We ran PBE on InAl2AsSb2 (P3m1) and found that its cell volume V (6 atoms) is 178.4 Å³.
We ran PBEsol on CuPt-ordered In2PAs and found that its cell volume V (hexagonal axes) is 321.5 Å³, its number of formula units Z is 3 and its volume per atom is 26.79 Å³.
We ran rev-vdW-DF2 on PtV2Te6 (C2/m) and found that its cell volume V (Z = 2) is 444.5 Å³ and its volume per atom is 24.70 Å³.
We ran r2SCAN+D4 on HfSe2 (R-3m) and found that its cell volume V (hexagonal axes, Z = 3) is 254.2 Å³.
When ZnHfF6 (R-3) is calculated with PBEsol+U, the cell volume V (hexagonal axes, 24 atoms) is 382.8 Å³.
When SrCaF4 (I4_1/amd) is calculated with r2SCAN+rVV10+SOC, the cell volume V is 350.1 Å³ and the number of formula units Z is 4.
We ran PBEsol on GeSi3 (Cmme) and found that its cell volume V is 349.7 Å³ and its number of formula units Z is 4.
When bismuth scandium oxide (BiScO3) (R3c) is calculated with MACE-MPA-0 (machine-learned potential), the cell volume V (hexagonal axes, 30 atoms) is 427.5 Å³.
We ran r²SCAN on Ta4NbW3Ir2 (Amm2) and found that its cell volume V (Z = 2) is 331.3 Å³.
We ran SevenNet-l3i5 (machine-learned potential) on BaCaSn2O6 (Pm) and found that its cell volume V is 142.3 Å³ and its number of formula units Z is 1.
When Hf2SiGe (P4/mmm) is calculated with AM05, the cell volume V is 75.65 Å³ and the number of formula units Z is 1.
We ran LDA on TlAsF4 (C2) and found that its cell volume V (Z = 2) is 204.1 Å³.
We ran PBE on modified pyrochlore RbNiCrF6 (Imma) and found that its cell volume V is 550.1 Å³ and its number of atoms in the cell is 36.
We ran rev-vdW-DF2 on W2Mo2SeTe7 (P3m1) and found that its cell volume V is 299.6 Å³ and its number of formula units Z is 1.
We ran PBE on Hf3Si3N8 (R3) and found that its cell volume V (hexagonal axes) is 497.5 Å³ and its number of atoms in the cell is 42.
We ran PBEsol on B2PAs (P-4m2) and found that its cell volume V (Z = 1) is 50.20 Å³.
When Sc2RuCd2 (I4/mmm) is calculated with TM, the cell volume V is 191.9 Å³ and the number of atoms in the cell is 10.
When Zr3Zn (Pm-3m) is calculated with r²SCAN, the cell volume V is 81.92 Å³ and the number of atoms in the cell is 4.
When ZrTiSi (Pnma) is calculated with SOGGA, the cell volume V (12 atoms) is 205.3 Å³.
When LiCaAgC4 (Cm) is calculated with r²SCAN, the cell volume V (Z = 2) is 199.8 Å³.
When TiW2Pt2Al3 (P4mm) is calculated with HISS+SOC, the cell volume V (Z = 1) is 119.9 Å³ and the volume per atom is 14.99 Å³.
When TaGe (P63/mmc) is calculated with PW91, the cell volume V is 88.97 Å³ and the number of formula units Z is 2.
When Na2GaAlS4 (I-4) is calculated with r²SCAN, the cell volume V (16 atoms) is 361.9 Å³.
We ran MEAM (force field) on Pt7Ni4 (P-1) and found that its cell volume V (Z = 1) is 150.2 Å³ and its volume per atom is 13.66 Å³.